| compound | symmetry | theory | bulk modulus B0 [GPa] |
|---|---|---|---|
| tetragonal Sc4GeTe3 | I4/mmm | r2SCAN | 68 |
| cubic Pt3Al | Pm-3m | r2SCAN | 248 |
| Ta3MoS6 | P6322 | r2SCAN | 117 |
| tetragonal Hf2Ni2Al | P4/mbm | r2SCAN | 157 |
| monoclinic Mo2Pt | P2_1/m | r2SCAN | 283 |
| orthorhombic TlCdCl3 | Pnma | r²SCAN+rVV10 | 38 |
| L11 NiCu | - | r2SCAN | 194 |
| rhombohedral Ti2V3W2 | R-3m | r2SCAN | 176 |
| BiAsSe | Pnma | r²SCAN+rVV10 | 35 |
| Ti2C | Fd-3m | PBEsol | 150 |
| orthorhombic SrAgAs | Immm | PBEsol | 54 |
| monoclinic Al3CrO6 | Pc | r²SCAN+U | 250 |
| Ag4TeO5 | I4/m | PBEsol | 94 |
| tetragonal SrNi2P2 | I4/mmm | r2SCAN | 81 |
| cubic ErCu4Au | F-43m | r2SCAN | 136 |
| PdIn2 | I4/mcm | PBEsol | 93 |
| tetragonal CaScMg6 | P4/mmm | r2SCAN | 37 |
| tetragonal BaCu2InSe4 | I-42m | r²SCAN+rVV10 | 53 |
| RuNbO4 | C2/m | r2SCAN | 222 |
| trigonal Na3WSb3Te2O18 | P3 | r²SCAN+rVV10 | 120 |
| tetragonal KZn2AlS4 | I-42m | PET-MAD-S 1.6+D3(BJ) (machine-learned potential) | 49 |
| trigonal CaPtV2O8 | P-3m1 | r2SCAN | 93 |
| Sc4P3Te | P63/mmc | r2SCAN | 93 |
| cubic Sn7Pb | P-43m | SG4 | 40 |